{"compound": "bismuth antimonate", "space_group": "#88", "method": "r2SCAN+D3(BJ)", "ε∞ (isotropic average)": 5.346, "polarization-averaged long-wavelength refractive index": 2.312, "double refraction (ne − no)": -0.035}
{"compound": "Ta₂FeCoIr₂Zn₂", "space_group": "#115", "method": "r2SCAN", "ηQ(Ta)": 0.86, "electric field gradient (EFG) Vzz at iron nuclei [×10²¹ V/m²]": 0.87, "ηQ(Fe)": 0.93}
{"compound": "Mg₃Ni₂Ir₃B", "space_group": "#189", "method": "r2SCAN", "electron occupation of the 3d subshell per nickel atom": 9.0, "centroid of the occupied Ni 3d PDOS (EF = 0) [eV]": -1.77, "electron occupation of the 5d subshell per iridium atom": 8.3, "centroid of the occupied Ir 5d PDOS (EF = 0) [eV]": -2.87, "electron occupation of the 2p subshell per boron atom": 2.7, "centroid of the occupied B 2p PDOS (EF = 0) [eV]": -4.97}
{"compound": "C₂₀H₁₂FeN₈Pd(001) surface", "space_group": "#2", "system": "outermost layer C₂N₂, subsurface FePd, from the bulk band edges", "method": "HSE06", "valence band maximum below the vacuum level [eV]": 6.52}